{"formula": "orthorhombic WMo₂", "sg": "Fmmm, no. 69", "xc": "r2SCAN", "unit cell volume [Å³]": 189.6, "number of atoms in the cell": 12}
{"formula": "tetragonal Bi₂O₂Se", "sg": "I4/mmm, no. 139", "xc": "LDA", "unit-cell volume [Å³]": 181.3, "number of formula units Z": 2, "volume per atom [Å³]": 18.13}
{"formula": "3R-TaS₂", "sg": "R3m, no. 160", "xc": "r2SCAN+D3(BJ)", "conventional cell volume (hexagonal axes, 9 atoms) [Å³]": 174.9}
{"formula": "tetragonal IrCu", "sg": "I4₁/amd, no. 141", "xc": "LAK", "cell volume (Z = 4) [Å³]": 108.1}
{"formula": "PdNiGe2", "sg": "P21/m", "xc": "MACE-MPA-0 (machine-learned potential)", "cell volume [Å³]": 121.2, "number of formula units Z": 2, "volume per atom [Å³]": 15.15}
{"formula": "tetragonal FeNiPt₂", "sg": "P4/mmm, no. 123", "xc": "r2SCAN", "volume of the unit cell [Å³]": 54.12, "number of atoms in the cell": 4}
{"formula": "trigonal ZrSi₇C₈", "sg": "P3m1, no. 156", "xc": "GFN1-xTB (tight binding)", "unit cell volume [Å³]": 191.5, "number of atoms in the cell": 16}
{"formula": "beta-Nb₂N", "xc": "PBE", "unit-cell volume [Å³]": 121.8, "number of atoms in the cell": 9}
{"formula": "orthorhombic Fe₄Pd₃Pt₂", "sg": "Imm2, no. 44", "xc": "EAM (force field)", "cell volume (Z = 2) [Å³]": 236.7, "volume per atom [Å³]": 13.15}
{"formula": "orthorhombic WRu₅", "sg": "Amm2, no. 38", "xc": "r2SCAN", "unit-cell volume [Å³]": 166.7, "number of atoms in the cell": 12, "volume per atom [Å³]": 13.89}
{"formula": "monoclinic CsNaSnSi₅As₆", "sg": "P2₁/m, no. 11", "xc": "r2SCAN", "conventional cell volume [Å³]": 806.1, "number of formula units Z": 2}
{"formula": "Ta2AsPO10", "sg": "C2", "xc": "PBEsol", "unit cell volume [Å³]": 371.6, "number of atoms in the cell": 28}
{"formula": "orthorhombic BeZn₂S₂Se", "sg": "Imm2, no. 44", "xc": "PBEsol", "unit-cell volume (12 atoms) [Å³]": 220.4}
{"formula": "monoclinic WSSe", "sg": "C2/m, no. 12", "xc": "PBE+D3(BJ)", "conventional cell volume (Z = 8) [Å³]": 448.5}
{"formula": "BaSc8C4", "sg": "P21/m", "xc": "r2SCAN", "cell volume [Å³]": 576.4, "number of atoms in the cell": 26}
{"formula": "MoVSi2", "sg": "P2/m", "xc": "TM", "volume of the unit cell [Å³]": 53.64, "number of formula units Z": 1}
{"formula": "tetragonal YTaAs", "sg": "I4/mmm, no. 139", "xc": "PBEsol", "conventional cell volume [Å³]": 238.1, "number of atoms in the cell": 12}
{"formula": "rhombohedral InGaAl₂N₄", "sg": "R3m, no. 160", "xc": "PET-MAD-S 1.6 (machine-learned potential)", "cell volume V (hexagonal axes) [Å³]": 285.6, "number of formula units Z": 3, "volume per atom [Å³]": 11.90}
{"formula": "rhombohedral LaSc₂AlO₆", "sg": "R3, no. 146", "xc": "SevenNet-l3i5+D3(BJ) (machine-learned potential)", "unit cell volume (hexagonal axes) [Å³]": 346.8, "number of formula units Z": 3}
{"formula": "rock salt CaS", "sg": "Fm-3m, no. 225", "xc": "BEEF-vdW", "volume of the conventional unit cell [Å³]": 189.2, "number of formula units Z": 4}
{"formula": "monoclinic Y₄GaN₅", "sg": "C2/m, no. 12", "xc": "HSE06", "cell volume V [Å³]": 272.1, "number of formula units Z": 2, "volume per atom [Å³]": 13.60}
{"formula": "tetragonal Rb₂Na₂SeTe", "sg": "P4mm, no. 99", "xc": "PET-MAD-S 1.6 (machine-learned potential)", "cell volume [Å³]": 203.1, "number of atoms in the cell": 6}
{"formula": "tetragonal TiRuNiAl", "sg": "P4mm, no. 99", "xc": "PBE", "volume of the conventional unit cell (Z = 1) [Å³]": 54.30}
{"formula": "GaGe3", "sg": "Fm-3m", "xc": "PBE", "unit cell volume [Å³]": 308.0, "number of formula units Z": 4, "volume per atom [Å³]": 19.25}